Simulation summary

SrCaSn2O6 [Pmn21], F substituting for O (site 4 of 4), 1 in 24
functional: r²SCAN
theoretical widest gap near the Fermi level: 2.600 eV
theoretical gap between filled and empty levels: 0.000 eV

SrLa2ZrO6 [R3]
functional: DFT-LDA
theoretical widest gap near the Fermi level: 4.054 eV
theoretical gap between filled and empty levels: 4.054 eV